DFT results

## CrSi₃ [P1̄]
r2SCAN results
density: 4.40 g/cm³
energy above competing phases: 233 meV/atom
cohesive energy: 4.34 eV/atom
states at Fermi level: 0.05 per eV per atom

## Hg3AsBr3 [Pnma]
r2SCAN+rVV10 results
density: 7.53 g/cm³
energy above competing phases: 13 meV/atom
cohesive energy: 1.80 eV/atom

## VPd₇ [Fm3̄m]
r2SCAN results
density: 11.14 g/cm³
mean distance to the nearest neighbour: 2.758 Å
lattice constant a: 7.800 Å
mean distance from the Pd site to its 12 nearest neighbours: 2.758 Å

## amorphous Si85Mg9Al6 oxide
r2SCAN+rVV10 results
remark: a learned potential made the glass
density: 2.378 g/cm³
Young's modulus: 74.820 GPa
mean coordination of the cations: 4.053
mean bond length: 1.674 Å
formation energy: -2.964 eV/atom

## Sr2CdAs2 [Cmc21]
r2SCAN results
density: 5.02 g/cm³
energy above competing phases: -77 meV/atom
cohesive energy: 3.23 eV/atom

## BaSrMo₂O₈ [Pm]
HSE06 results
density: 4.498 g/cm³
mean distance to the nearest neighbour: 1.879 Å
lattice constant a: 4.596 Å
lattice constant b: 5.855 Å
lattice constant c: 7.497 Å
β of the conventional cell: 94.42 °

## Ta₃MoSe₂S₆ [Imm2]
r2SCAN+rVV10 results
density: 6.93 g/cm³

## Ba₂GeSe [Cmcm]
r2SCAN+rVV10 results
density: 5.07 g/cm³
energy above competing phases: 39 meV/atom
cohesive energy: 4.33 eV/atom
states at Fermi level: 0.21 per eV per atom